When Y$_2$RhAu [P4/mmm] is calculated with r²SCAN, the colour CIELAB (L*) is 72, the colour CIELAB (a*) is 6, the colour CIELAB (b*) is 5 and the colour CIELAB (C*) is 8. When La$_2$IrPt$_3$Si$_4$ [P-4m2] is calculated with r²SCAN+SOC, the density of states within about 0.4 eV of the Fermi level is 0.449 states/eV per atom. When Na$_2$CuAsS$_4$ [I-42m] is calculated with HSEsol, the lowest optical phonon at the zone centre (negative if imaginary) is 71.81 cm⁻¹. We ran r²SCAN on Cu8TeS5 [F-43m] (remark: metallic, and in good metals electrons carry most of the heat) and found that its bulk over shear modulus is 3.24, its longitudinal sound speed is 4.77 km/s, its transverse sound speed is 2.23 km/s, its mean sound speed is 2.51 km/s, its Debye temperature is 290 K and its minimum lattice thermal conductivity is 0.77 W/(m K). We ran r²SCAN+U on rutile-type nickel fluoride and found that its electron density of states mass is 2.4 m_e, its effective density of conduction states at 300 K is 9.2e+19 per cm³, its distance to the next conduction band of its spin is 0.40 eV, its hole mass is 2.4 m_e, its hole density of states mass is 7.3 m_e and its effective density of valence states at 300 K is 4.9e+20 per cm³. When beryllium selenide (110)/titanium dioxide (101) (I4$_1$/amd) is calculated with r²SCAN+rVV10, the work of separation is 1.29 J/m², the shortest distance across is 1.59 Å and the interface dipole is 0.727 eV. We ran GGA-PBEsol on MnAg$_3$Se$_4$ [I-42m] and found that its volume is 24 Å³/atom. We ran r²SCAN on Sr$_2$Ge$_3$O$_8$ [C2/m] and found that its static dielectric constant is 11.